Task: estimate the r2SCAN result for SrPd4Al6 in P-6m2, hexagonal.
Answer: average net Bader charge per Sr atom 1.36 e, average net Bader charge per Pd atom -2.58 e and average net Bader charge per Al atom 1.49 e

Task: estimate the HSE06+SOC result for electrons in the conduction band of SrSn(PO4)2 in C2/c, monoclinic.
Answer: thermoelectric power at room temperature and a carrier density of 1e+18 cm⁻³ -437 μV/K, thermoelectric power at room temperature and a carrier density of 1e+19 cm⁻³ -244 μV/K, thermoelectric power at room temperature and a carrier density of 1e+20 cm⁻³ -87 μV/K and thermoelectric power at room temperature and a carrier density of 1e+21 cm⁻³ -21 μV/K

Task: estimate the r2SCAN result for SrNb(PO4)2 in C2/m, monoclinic.
Answer: E_form -2.79 eV atom⁻¹

Q: What does r2SCAN+U+rVV10 give for RbCaFe2Cl8 in C2/m, monoclinic?
A: The theoretical energy band gap is 0.00 eV.